DFT results

* monoclinic ZrO2 (space group P21/c), vacancy of O next to a vacancy of O: r2SCAN (remark: at or just beyond a band edge in HSE06) ε(2-/3-) − Ev 4.39 eV
* Sc5Pd9Si7 (space group P-6): r2SCAN bare Drude plasma energy 1.36 eV, unscreened plasma energy (minimum over polarisation directions) 1.24 eV, lowest-energy plasmon 17.23 eV, solar absorptance at zero transmittance 45 %, T_lum (film thickness 10 nm) 24 %, energy width ΔE of the hyperbolic window 0.00 eV
* Na2Ti3Cl8 (space group C2/m): r2SCAN+U one-dimensional r.m.s. amplitude of vibration of sodium atoms at 298 K 0.162 angstrom, one-dimensional r.m.s. amplitude of vibration of titanium atoms at 298 K 0.124 angstrom, one-dimensional r.m.s. amplitude of vibration of chlorine atoms at 298 K 0.136 angstrom
* RhIn2Sn (space group Cmcm): r2SCAN 5s orbital population per Sn atom (occupied states) 1.5, Sn 5s-band center vs. EF (occupied states) -7.09 eV, 5p orbital population per Sn atom (occupied states) 2.2, Sn 5p-band center vs. EF (occupied states) -3.63 eV
* Cu2C4N2H3SCl (space group P-1): r2SCAN+rVV10 3d orbital population per Cu atom (occupied states) 9.7, mean energy of the filled copper 3d states measured from the valence band edge -1.68 eV, 2p orbital population per C atom (occupied states) 2.3, mean energy of the filled carbon 2p states measured from the valence band edge -6.69 eV, 2p orbital population per N atom (occupied states) 3.2, mean energy of the filled nitrogen 2p states measured from the valence band edge -6.13 eV
* Mg2NF (space group I41/amd), V on Mg's site: DD-RSH-CAM ε(0/1-) − Ev 4.44 eV
* CdBr2Cl3 (space group P1), nonmagnetic calculation: r2SCAN+rVV10 average volume per atom 28.3 Å³/atom
* Au4ZnGa7 (space group P-43m), (211) surface: r2SCAN surface formation energy 0.90 J m-2
* K2Ni2NpS4 (space group C2/m): r2SCAN average volume per atom 21.8 Å³/atom
* MnAuSn2 (space group P-3m1): r2SCAN normalized volume derivative of the magnetic moment, (V/M)(dM/dV) 0.69, K 70.5 GPa
* spinel CaCr2O4: r2SCAN+U shifted to the HSE06 gap n(0) 2.00, high-frequency dielectric constant ε∞ 4.00, real part of the complex refractive index at 589 nm 2.04, constringence 32, direct absorption edge (α = 1 μm⁻¹) 4.52 eV, computed absorption onset relative to the band gap 0.25 eV
* I-42d MgGeP2(001)/Fd-3m Ge(100) interface: HSE06 (remark: this method missed its lab check) valence band offset Ev(MgGeP2) − Ev(Ge) -1.08 eV, conduction band offset Ec(MgGeP2) − Ec(Ge) 0.29 eV